TaTiFe (space group No. 74) | DFT (PBEsol) | incompressibility 201 GPa
Pt5Se6Te4 (space group P-3m1), In substituting for Pt (next to 3 Se and 3 Te), 1 in 20 | r2SCAN+SOC | DOS near EF (about ±0.4 eV) 0.297 states/eV per atom
NiTe3 (space group No. 12), (111) face, non-spin-polarized | r2SCAN+rVV10 | surface energy σ 0.59 J/m^2
POCl2F (space group No. 14) | r2SCAN+rVV10 shifted to the HSE06 gap | optical absorption edge at 1 μm⁻¹ (direct transitions only) 7.13 eV | calculated E_onset − Eg 0.24 eV | optical absorption edge at 10 μm⁻¹ (direct transitions only) 7.30 eV | direct absorption coefficient at 589 nm 0.00 per μm | limiting efficiency of a 0.5-micrometre-thick solar cell based on the direct absorption spectrum 0.0 %